Compound  Space group  System  Theory  Density of states within about 0.2 eV of the Fermi energy [states/eV per atom]
CaYAg2Ga4  Amm2  -4.5% uniaxial strain along [100]  OFR2  0.297